Computed values

rhombohedral LiNb<sub>2</sub>AgO<sub>6</sub> (R32), uniaxial strain ∥ [0001]: +2% by PET-OMat-S (machine-learned potential) -> energy relative to the unstrained structure 2.378 meV/atom, uniaxial tensile stress (negative in compression) 3.251 GPa
clausthalite (PbSe), biaxial ε<sub>∥</sub> = -2.4%, (001) plane by PBEsol+SOC -> energy relative to the unstrained structure 16.78 meV/atom, avg. in-plane stress (+ = tension) -4.214 GPa
B2NP (P-4m2), +1.5% uniaxial strain along [001] by PET-MAD-S 1.6 (machine-learned potential) -> energy relative to the unstrained structure 2.341 meV/atom, uniaxial tensile stress (negative in compression) 5.943 GPa
rhombohedral Al<sub>2</sub>NP (R3m), biaxial ε<sub>∥</sub> = -2.4%, (0001) plane by r2SCAN+rVV10 -> energy relative to the unstrained structure 14.44 meV/atom, avg. in-plane stress (+ = tension) -6.314 GPa
rock-salt NaBr, +2% axial strain along [001] at fixed cross-section by MACE-MPA-0 (machine-learned potential) -> energy relative to the unstrained structure 1.172 meV/atom, uniaxial tensile stress (negative in compression) 0.647 GPa
2H-Si, biaxial ε<sub>∥</sub> = +1%, (0001) plane by spline MEAM (force field) -> energy relative to the unstrained structure 2.674 meV/atom, avg. in-plane stress (+ = tension) 2.183 GPa
2H-SnS2 (P-3m1), +0.8% biaxial strain in the (0001) plane by MACE-MPA-0+D3(BJ) (machine-learned potential) -> energy relative to the unstrained structure 1.588 meV/atom, avg. in-plane stress (+ = tension) 1.393 GPa
trigonal Al<sub>2</sub>BAs<sub>3</sub> (P3m1), under +3.6% shear between [1-100] and [0001] by PBEsol+D3(BJ) -> energy relative to the unstrained structure 2.947 meV/atom, shear component of the stress tensor 1.336 GPa
ringwoodite (Mg<sub>2</sub>SiO<sub>4</sub>), +2.4% axial strain along [001] at fixed cross-section by rigid-ion Morse (force field) -> energy relative to the unstrained structure 4.774 meV/atom, uniaxial tensile stress (negative in compression) 6.300 GPa
Zn3SSeTe (P3m1, #156), +3% (11-20) biaxial strain by GGA-PBE -> energy relative to the unstrained structure 12.82 meV/atom, avg. in-plane stress (+ = tension) 2.885 GPa
AlSb (F-43m), +1.5% biaxial strain in the (001) plane, other dimensions held by PBE+SOC -> energy relative to the unstrained structure 4.565 meV/atom, avg. in-plane stress (+ = tension) 1.571 GPa
B2 CoAl, biaxial ε<sub>∥</sub> = +0.75%, (111) plane by PET-MAD-S 1.6 (machine-learned potential) -> energy relative to the unstrained structure 1.575 meV/atom, avg. in-plane stress (+ = tension) 2.958 GPa
SiGe (P-3m1), +2.4% uniaxial strain along [0001] by MACE-MPA-0 (machine-learned potential) -> energy relative to the unstrained structure 6.712 meV/atom, uniaxial tensile stress (negative in compression) 4.025 GPa
delafossite CuGaO<sub>2</sub>, biaxial ε<sub>∥</sub> = +1%, (0001) plane by DFT-LDA -> energy relative to the unstrained structure 0.984 meV/atom
B2 MgAg, biaxial ε<sub>∥</sub> = +2.4%, (110) plane by optB88-vdW (remark: doubtful) -> energy relative to the unstrained structure 8.926 meV/atom
tetragonal Ti<sub>3</sub>NbN<sub>4</sub> (I4/mmm), biaxial ε<sub>∥</sub> = +0.5%, (110) plane by GFN1-xTB (tight binding) -> energy relative to the unstrained structure 0.603 meV/atom, avg. in-plane stress (+ = tension) 1.984 GPa